Formula  Symmetry  Case  Theory  Result  experiment
BiFeSbO$_6$  No. 147  -  r2SCAN+U  C$_v$(50 K) 27.0 J/(mol K); C$_v$(100 K) 69.3 J/(mol K); C$_v$(200 K) 136.8 J/(mol K); C$_v$(298 K) 172.8 J/(mol K); C$_v$(600 K) 208.8 J/(mol K); C$_v$(1000 K) 218.7 J/(mol K)  -
Y$_{10}$Mn$_{13}$C$_{18}$  No. 217  -  DFT (r2SCAN)  S$_{vib}$ at 50 K 29 J/(mol K); S$_{vib}$ at 100 K 168 J/(mol K); S$_{vib}$ at 200 K 496 J/(mol K); S$_{vib}$ at 298 K 779 J/(mol K); S$_{vib}$ at 600 K 1390 J/(mol K); S$_{vib}$ at 1000 K 1886 J/(mol K)  -
TaCuGa$_2$  No. 123  -  DFT (PBEsol)  softest optical mode frequency at q = 0 (negative if unstable) 111.6 cm^-1; average linear CTE at 300 K 11.06 10⁻⁶/K; thermodynamic Grüneisen parameter γ$_{th}$ at 300 K 1.934; C$_p$ at 300 K 97.40 J/(mol K); 298.15 K entropy 138.48 J/(mol K)  -
Ca$_5$VO$_6$  No. 12  -  r2SCAN+U  C$_v$(50 K) 18 J/(mol K); C$_v$(100 K) 91 J/(mol K); C$_v$(200 K) 203 J/(mol K); C$_v$(298 K) 248 J/(mol K); C$_v$(600 K) 286 J/(mol K); C$_v$(1000 K) 294 J/(mol K)  -
RbI  P63/mmc  -  DFT (PBEsol)  298.15 K entropy 118.76 J/(mol K)  RbI (Fm-3m): standard entropy 119 J/(mol K) (298 K)
TaNb$_2$ (001)  No. 139  film thickness 4.9 Å  PBEsol+DMFT  Sommerfeld coefficient 7.056 mJ/(mol K²)  -
Al$_2$Co$_3$  No. 166  -  PBEsol+DMFT  Sommerfeld coefficient 55.80 mJ/(mol K²)  -
Ti3SiN2  P63/mmc  -  DFT (r2SCAN)  distance to the convex hull 42 meV atom⁻¹; cohesive energy E$_c$ 6.23 eV atom⁻¹; density of states at the Fermi level 0.39 per eV per atom; bare linear specific-heat coefficient γ$_b$ 5.46 mJ/(mol K²); crystal density 4.89 g/cm³  -